formula & space group & system & method & remark & result \\
\hline
monoclinic RbAm(NH$_2$)$_3$ & C2/c & - & r²SCAN & - & magnetic moment 0.00 μB/atom \\
HZO & Pc & Y$_{Zr}$–Sc$_{Hf}$ complex, long-range-ordered alloy & PBE0 & the host may rearrange around Sc_Hf–Y_Zr(+2); the host may rearrange around Sc_Hf–Y_Zr(+1) & (2+/+) level relative to the valence band maximum 0.80 eV \\